BaCuScS3 (Cmcm), element: Ba by r2SCAN, harmonic, at constant volume => isochoric heat capacity at 298 K from r2SCAN harmonic lattice dynamics 138.6 J/(mol K)
La3PI3 (I4132) by r2SCAN+rVV10, harmonic, at constant volume => isochoric heat capacity at 298 K from r2SCAN harmonic lattice dynamics 168.7 J/(mol K)
LiZr2Zn3 (P4332) by r2SCAN, harmonic, at constant volume => isochoric heat capacity at 298 K from r2SCAN harmonic lattice dynamics 138.0 J/(mol K)
TiSnF6 (P1) by r2SCAN, harmonic, at constant volume => isochoric heat capacity at 298 K from r2SCAN harmonic lattice dynamics 168.8 J/(mol K)
K2Pb2Ge2O7 (P-3) by r2SCAN, harmonic, at constant volume => isochoric heat capacity at 298 K from r2SCAN harmonic lattice dynamics 261 J/(mol K)
YAl2Si2 (P-3m1) by r2SCAN, harmonic, at constant volume => isochoric heat capacity at 298 K from r2SCAN harmonic lattice dynamics 109.5 J/(mol K)
ScNiAs (F-43m) by r2SCAN, harmonic, at constant volume => isochoric heat capacity at 298 K from r2SCAN harmonic lattice dynamics 69.0 J/(mol K)
Y6AlSi2 (Immm) by r2SCAN, harmonic, at constant volume => isochoric heat capacity at 298 K from r2SCAN harmonic lattice dynamics 211.5 J/(mol K)
ordered Mg0.8Zn0.2Se (R3m) by r2SCAN, harmonic, at constant volume => isochoric heat capacity at 298 K from r2SCAN harmonic lattice dynamics 46.0 J/(mol K)
CuS2 (C2/m) by r2SCAN+rVV10, harmonic, at constant volume => isochoric heat capacity at 298 K from r2SCAN harmonic lattice dynamics 67.5 J/(mol K)
Nb3Zn3N (Fd-3m) by r2SCAN, harmonic, at constant volume => isochoric heat capacity at 298 K from r2SCAN harmonic lattice dynamics 155.4 J/(mol K)
LuHf2ZrN5 (Cmcm) by r2SCAN, harmonic, at constant volume => isochoric heat capacity at 298 K from r2SCAN harmonic lattice dynamics 171.9 J/(mol K)
InGa5N6 (P-4m2) by r2SCAN, harmonic, at constant volume => isochoric heat capacity at 298 K from r2SCAN harmonic lattice dynamics 214 J/(mol K)
Sr3Ga2O6 (I4/mmm) by r2SCAN, harmonic, at constant volume => isochoric heat capacity at 298 K from r2SCAN harmonic lattice dynamics 228 J/(mol K)
CsTlAg2I4 (P4/mcc), element: Ag by r2SCAN+rVV10, harmonic, at constant volume => isochoric heat capacity at 298 K from r2SCAN harmonic lattice dynamics 197.6 J/(mol K)
bismuth(III) arsenate (BiAsO4) (I41/a) by r2SCAN, harmonic, at constant volume => isochoric heat capacity at 298 K from r2SCAN harmonic lattice dynamics 113.4 J/(mol K) [experiment: BiAsO4 (phase not stated): heat capacity 121.12 J/(mol K) (298.15 K)]